First-principles data

r2SCAN meta-GGA run on SrAu2Ga2Sn in P-3m1 finished: width of the energy range where the principal components of Re ε differ in sign = 0.00 eV, mean imaginary part of the interband dielectric function from 800 to 2500 nm = 37